Computed values

Compound; Space group; Method; Result
LiPaSnS4; Imma, orthorhombic; r²SCAN+SOC; "valence spin splitting 0.00 meV; valence spin splitting coefficient α 0.00 eV Å; conduction spin splitting 0.00 meV; conduction spin splitting coefficient α 0.00 eV Å"
K2MoOS3; Pnma, orthorhombic; r²SCAN+SOC; "valence spin splitting 0.00 meV; valence spin splitting coefficient α 0.00 eV Å; conduction spin splitting 0.00 meV; conduction spin splitting coefficient α 0.00 eV Å"
Zr2ON2; P1; r²SCAN+SOC; "valence spin splitting 6 meV; conduction spin splitting 0.00 meV"
Li2SrGeO4 (lithium strontium germanate); P3_121, trigonal; r²SCAN+SOC; "valence spin splitting 12 meV; valence spin splitting coefficient α 0.07 eV Å; conduction spin splitting 0.00 meV"
Sn5(PO4)6; R-3; r²SCAN+SOC; "valence spin splitting 0.00 meV; valence spin splitting coefficient α 0.00 eV Å; conduction spin splitting 0.00 meV; conduction spin splitting coefficient α 0.00 eV Å"
SrNb2V2O11; R-3m, rhombohedral; r²SCAN+SOC; "valence spin splitting 0.00 meV; valence spin splitting coefficient α 0.00 eV Å; conduction spin splitting 0.00 meV; conduction spin splitting coefficient α 0.00 eV Å"
SnIBr (tin(II) bromide iodide); P3m1, trigonal; r²SCAN+SOC; "valence spin splitting 41 meV; valence spin splitting coefficient α 0.36 eV Å; conduction spin splitting 18 meV; conduction spin splitting coefficient α 0.53 eV Å"
Fr2ScBr5; P4/mmm, tetragonal; r²SCAN+SOC; "valence spin splitting 0.00 meV; valence spin splitting coefficient α 0.00 eV Å; conduction spin splitting 0.00 meV; conduction spin splitting coefficient α 0.00 eV Å"
LiCa2AuN2; P4_2/mnm, tetragonal; r²SCAN+SOC; "valence spin splitting 0.00 meV; valence spin splitting coefficient α 0.00 eV Å; conduction spin splitting 0.00 meV; conduction spin splitting coefficient α 0.00 eV Å"
C16H20O; P-1, triclinic; r²SCAN+SOC; "valence spin splitting 0.00 meV; valence spin splitting coefficient α 0.00 eV Å; conduction spin splitting 0.00 meV; conduction spin splitting coefficient α 0.00 eV Å"
C14H15Br2NO; P-1, triclinic; r²SCAN+SOC; "valence spin splitting 0.00 meV; valence spin splitting coefficient α 0.00 eV Å; conduction spin splitting 0.00 meV; conduction spin splitting coefficient α 0.00 eV Å"
C13H10FNO4S; Pc; r²SCAN+SOC; "valence spin splitting 0.00 meV; conduction spin splitting 0.00 meV"
SrAl4Te7; Pmn2_1, orthorhombic; r²SCAN+SOC; "valence spin splitting 28 meV; conduction spin splitting 5 meV; conduction spin splitting coefficient α 0.17 eV Å"
LiAc2NbO6; P2_1/c, monoclinic; r²SCAN+SOC; "valence spin splitting 0.00 meV; valence spin splitting coefficient α 0.00 eV Å; conduction spin splitting 0.00 meV; conduction spin splitting coefficient α 0.00 eV Å"
C5H6N2O4; P-1; r²SCAN+SOC; "valence spin splitting 0.00 meV; valence spin splitting coefficient α 0.00 eV Å; conduction spin splitting 0.00 meV; conduction spin splitting coefficient α 0.00 eV Å"
FrBiCl14; P1, triclinic; r²SCAN+SOC; "valence spin splitting 4 meV; valence spin splitting coefficient α 0.09 eV Å; conduction spin splitting 34 meV; conduction spin splitting coefficient α 0.21 eV Å"
AgMoAsO6; P-31c, trigonal; r²SCAN+SOC; "valence spin splitting 0.00 meV; valence spin splitting coefficient α 0.00 eV Å; conduction spin splitting 0.00 meV; conduction spin splitting coefficient α 0.00 eV Å"
Ba2YGaS5; P-1; r²SCAN+SOC; "valence spin splitting 0.00 meV; valence spin splitting coefficient α 0.00 eV Å; conduction spin splitting 0.00 meV; conduction spin splitting coefficient α 0.00 eV Å"
BiHgTeI; P3m1, trigonal; r²SCAN+SOC; "valence spin splitting 110 meV; valence spin splitting coefficient α 1.3 eV Å; conduction spin splitting 140 meV; conduction spin splitting coefficient α 2.2 eV Å"
Fr3Ca2I2Cl5; I4/mmm, tetragonal; r²SCAN+SOC; "valence spin splitting 0.00 meV; valence spin splitting coefficient α 0.00 eV Å; conduction spin splitting 0.00 meV; conduction spin splitting coefficient α 0.00 eV Å"
CaSnO3 (calcium tin oxide); C2/c, monoclinic; r²SCAN+SOC; "valence spin splitting 0.00 meV; valence spin splitting coefficient α 0.00 eV Å; conduction spin splitting 0.00 meV; conduction spin splitting coefficient α 0.00 eV Å"
Rb2SnBr3Cl; Immm, orthorhombic; r²SCAN+SOC; "valence spin splitting 0.00 meV; valence spin splitting coefficient α 0.00 eV Å; conduction spin splitting 0.00 meV; conduction spin splitting coefficient α 0.00 eV Å"
MgTe; R-3m; r²SCAN+SOC; "valence spin splitting 0.00 meV; valence spin splitting coefficient α 0.00 eV Å; conduction spin splitting 0.00 meV; conduction spin splitting coefficient α 0.00 eV Å"
IrTeI; P2_1/m, monoclinic; r²SCAN+SOC; "valence spin splitting 0.00 meV; valence spin splitting coefficient α 0.00 eV Å; conduction spin splitting 0.00 meV; conduction spin splitting coefficient α 0.00 eV Å"